{"compound": "Hf5Au3", "space_group": "#123", "method": "r2SCAN meta-GGA", "ΔE_hull [meV atom⁻¹]": 47, "cohesive energy [eV/atom]": 5.70, "Fermi-level density of states [per eV per atom]": 0.62, "γ_band [mJ/(mol K²)]": 11.76, "volumetric mass density [g cm⁻³]": 15.35, "E_form (SOC) [eV/atom]": -0.464}
{"compound": "Sr5MnFe4O10", "space_group": "#65", "method": "r²SCAN+U", "ΔE_hull [meV atom⁻¹]": 50, "Fermi-level density of states [per eV per atom]": 0.02, "γ_band [mJ/(mol K²)]": 1.0, "volumetric mass density [g cm⁻³]": 5.24}
{"compound": "Au4GeP10", "space_group": "#160", "method": "r2SCAN meta-GGA", "ΔE_hull [meV atom⁻¹]": 35, "cohesive energy [eV/atom]": 3.52, "Fermi-level density of states [per eV per atom]": 0.10, "γ_band [mJ/(mol K²)]": 3.5, "volumetric mass density [g cm⁻³]": 6.82, "E_form (SOC) [eV/atom]": -0.099}
{"compound": "ScLaNi4", "space_group": "#216", "method": "PBEsol+DMFT", "electronic heat capacity coefficient [mJ/(mol K²)]": 5.562}
{"compound": "Ti2Se3", "space_group": "#12", "method": "r2SCAN meta-GGA", "ΔE_hull [meV atom⁻¹]": 35, "cohesive energy [eV/atom]": 4.71, "Fermi-level density of states [per eV per atom]": 0.47, "γ_band [mJ/(mol K²)]": 5.50, "volumetric mass density [g cm⁻³]": 5.35}
{"compound": "BaIrZn2Sn", "space_group": "#123", "method": "r2SCAN meta-GGA", "ΔE_hull [meV atom⁻¹]": 124, "cohesive energy [eV/atom]": 3.46, "Fermi-level density of states [per eV per atom]": 0.58, "γ_band [mJ/(mol K²)]": 6.80, "volumetric mass density [g cm⁻³]": 7.79, "E_form (SOC) [eV/atom]": -0.388}
{"compound": "TiPd3Pt4", "space_group": "#139", "method": "r2SCAN meta-GGA", "ΔE_hull [meV atom⁻¹]": 5, "cohesive energy [eV/atom]": 5.45, "Fermi-level density of states [per eV per atom]": 0.98, "γ_band [mJ/(mol K²)]": 18.40, "volumetric mass density [g cm⁻³]": 15.85, "E_form (SOC) [eV/atom]": -0.479}
{"compound": "Sc6Zn5", "space_group": "#71", "method": "r2SCAN meta-GGA", "ΔE_hull [meV atom⁻¹]": 92, "cohesive energy [eV/atom]": 3.15, "Fermi-level density of states [per eV per atom]": 0.88, "γ_band [mJ/(mol K²)]": 22.8, "volumetric mass density [g cm⁻³]": 4.59}